Simulation summary

The (H(i)–Hf(Ge)) defect complex in alpha-quartz germanium dioxide [P3121, #152] was studied in r²SCAN (remark: the host may rearrange around Hf_Ge–H_i(-1)), where its (-/+) charge transition level above the VBM equals 3.67 eV.

Within GGA-PBEsol, C2 Hf1 N1 Zr2 [P-3m1, #164] is found to have a bulk modulus B0 of 251 GPa.

O6 V2 W1 [P42/mnm, #136] was studied in r²SCAN+D3(BJ), where its calculated band gap Eg equals 0.00 eV.

Within r²SCAN with HSE06 band edges, the point defect H(i) in F1 La3 Mo4 O16 [P-1, #2] is found to have a 300 K emission peak width (FWHM) for capture of a VBM hole by the 0 charge state of 0.85 eV.

Within r²SCAN, S5 Sr2 Zn1 Zr1 [Cmc21, #36] (at 300 K) is found to have a frequency ω at which the normalized cumulative κL of 100 nm grains reaches 50% of 65 cm⁻¹ and a frequency ω at which the normalized cumulative κL of 100 nm grains reaches 90% of 158 cm⁻¹.

Within r²SCAN, Ba1 La2 Pt9 [R-3m, #166] is found to have an electron occupation of the 5d subshell per platinum atom of 9.0 and a mean energy of the filled platinum 5d states measured from the Fermi level of -3.28 eV.

Ga2 Sc2 Zn3 [C2/m, #12] was studied in r²SCAN, where its zz component of the Sc electric-field-gradient tensor in its principal axis system equals 1.26 ×10²¹ V/m², its asymmetry parameter η of the Sc EFG tensor equals 0.79, its abs(CQ) for Sc equals 6.68 MHz, its max. NQR freq. (Sc) equals 1.34 MHz, its zz component of the Ga electric-field-gradient tensor in its principal axis system equals 5.69 ×10²¹ V/m² and its asymmetry parameter η of the Ga EFG tensor equals 0.77.

Sn2Pt2S2Te5Se [Cm] was studied in r²SCAN (remark: doubtful: it relaxed to a cell whose proportions differ from the given one's by over 8%), where its Debye temperature from elastic wave velocities equals 166.4 K.

Cu2 Si1 Te3 [Cmc21, #36] was studied in GGA-PBEsol, where its bulk modulus B0 equals 61 GPa.

Within r²SCAN, Co1 Ir1 [C2/m, #12] is found to have a first-neighbor distance r(Co–Ir) of 2.54 angstrom.

Within r²SCAN, Au1 Cl3 Cs1 K3 [Pm-3m, #221] is found to have an ω_max(Γ) of the simulation cell of 161.4 cm⁻¹ and a mixing energy relative to K4AuCl3 and Cs4AuCl3 in the Pm-3m structure of 30.74 meV per atom.

Within r²SCAN+rVV10, As1 Ba1 Zn1 [C2/m, #12] is found to have a real part of the dielectric constant at a wavelength of 633 nm of 12 and an imaginary permittivity ε″ at 633 nm of 7.2.

Within optB88-vdW, 2H-TaSe2 [P63/mmc] (-3% uniaxial strain along [11-20]) is found to have a density of electronic states g(E) within roughly 0.2 eV on either side of the Fermi level of 0.811 states/eV per atom.

Cu1 Nb3 Se6 [P63/mcm, #193] was studied in r²SCAN, where its single-crystal elastic constant C11 equals 162 GPa, its single-crystal elastic constant C12 equals 59.3 GPa, its single-crystal elastic constant C13 equals 31.4 GPa, its single-crystal elastic constant C33 equals 94.5 GPa and its single-crystal elastic constant C44 equals 24.0 GPa.

Within a dielectric-dependent hybrid + SOC, PbZrO3/BaZrO3 on PbZrO3(001) (remark: this method failed a lab check: barrier for electrons) is found to have a conduction band step from the first layer to the second layer of 0.748 eV.

Cs2AuBr [R-3m] (on the lattice of Cs2AuCl) was studied in HSE, where its calculated band gap Eg equals 3.43 eV.

Within r²SCAN0, yttrium scandate [Imma, #74] (at 5 GPa) is found to have a calculated band gap Eg of 6.49 eV. When YScO3 (amorphous) is measured, the band gap is 6.0 eV (film).

MgZn2S3 [Cmc21] (bands: hse06, direction: fastest, kelvin: 300, field: 100, length: 50, mass: 0.22, screening: 0.09) was studied in ensemble Monte Carlo (on r²SCAN's valleys corrected by HSE06, with an input set by hand) (remark: with an input chosen by hand), where its maximum electron drift velocity equals 1.74 10⁷ cm/s, its electric field to reach 90% of the maximum electron drift velocity equals 90 kV/cm, its field E_peak of maximum electron drift velocity equals 120 kV/cm, its relative decrease in electron velocity between the peak-velocity field and twice that field equals 37 %, its electron drift velocity vd at E = 100 kV/cm equals 1.67 10⁷ cm/s and its average electron energy at 100 kV/cm equals 0.183 eV.

Within the study of a defect in HSE06 (with r²SCAN's lattice and size correction), the point defect V(O) in double perovskite Sr2CdTeO6 is found to have a donor level below the CBM (HSE06) of 1.30 eV and a HSE06-calculated depth of the deepest anion vacancy defect level, measured from the nearer of the VBM and CBM of 1.33 eV.

Pb3Sb8S15 [C2/c] was studied in r²SCAN+rVV10, where its hull distance equals 0.0 meV per atom, its E_coh per atom equals 3.40 eV per atom, its D_calc equals 5.11 g/cm^3 and its formation energy E_f calculated with spin–orbit coupling (SOC) equals -0.374 eV per atom. As measured, it has a density of 5.23 g/cm³ (fuloppite, given as specific gravity).

Within r²SCAN+rVV10 shifted to the HSE06 gap, Cl1 F2 Ge1 Tl1 [P21/m, #11] is found to have a direct absorption edge (α = 1 μm⁻¹) of 4.46 eV, a calculated absorption onset relative to the band gap of 0.14 eV, a direct absorption edge (α = 10 μm⁻¹) of 4.57 eV, an optical absorption coefficient for vertical transitions at a wavelength of 589 nm of 0.00 per μm and an ideal solar cell efficiency for a 0.5 μm thick absorber with direct absorption only of 0.0 %.

The 193Ir Mössbauer spectrum of In3 Ir1 Sr2 [P63/mmc, #194] was studied in r²SCAN, where its iridium isomer shift referenced to metallic iridium equals -0.65 mm/s.

Cu1 Sc5 Te8 [F-43m, #216] (at 300 K) was studied in r²SCAN+rVV10, where its median mean free path of heat carriers equals 65 nm, its median group velocity of heat-carrying phonons equals 1.7 km/s and its median τph (heat carriers) equals 30 ps.

Within r²SCAN+U, ScGeMoO6 [P42nm] (at 300 K) is found to have a phononic part of the thermal conductivity of 11 W/m-K, an isotopically pure κph of 11 W/m-K, a lattice contribution to the thermal conductivity with 100 nm grains of 7.4 W/m-K, a lattice thermal diffusivity of 3.9 mm²/s, a volumetric heat capacity at constant volume of 2.81 MJ/(m³ K) and a heat-capacity-weighted anharmonic linewidth (% of frequency) of 2.0.

Co1 La2 Sn1 [R3m, #160] (+1.6% biaxial strain in the (11-20) plane) was studied in r²SCAN, where its lowest optical phonon frequency at Γ (imaginary shown as negative) equals 84.19 cm⁻¹.

cupric oxide [C2/m, #12] was studied in r²SCAN+U, where its hull distance equals 77 meV per atom and its D_calc equals 6.74 g/cm^3. Measurements on CuO (C2/c) find a density of 6.4 g/cm³ (293 to 298 K).

As1 C2 In1 Ti4 [P-6m2, #187] was studied in PET-OMAD-S (machine-learned potential), where its formation energy per atom equals -0.88 eV per atom.

In on Sn's site in Rb2Hg2SnTe4 [C2/m] (in the growth that favours it most) was studied in r²SCAN+rVV10 with HSE06 band edges (remark: further charges may be stable), where its formation energy for EF in the middle of the band gap equals 0.63 eV.

Within r²SCAN+U+rVV10, the (01-12) surface of TiBr2 [P-3m1] (ending in Br over Ti) is found to have an outward relaxation of surface Br atoms relative to the slab center of -0.02 angstrom.

Within r²SCAN + SOC, Ca1 Fe2 O6 Y1 [Pmn21, #31] is found to have a magnetocrystalline anisotropy constant of 0.39 MJ/m³ and a magnetic anisotropy ΔE of 0.13 meV per magnetic atom.

Within r²SCAN, Ca7Ge3N2 [I4/mmm] is found to have a volume of 23.4 Å^3/atom.

The point defect Mo(V) in Ag1 O4 V1 Zn1 [I-4, #82] was studied in r²SCAN with HSE06 band edges (remark: further charges may be stable), where its (0/+) charge transition level above the VBM equals 2.85 eV and its (0/+) charge transition level below the CBM equals 0.92 eV.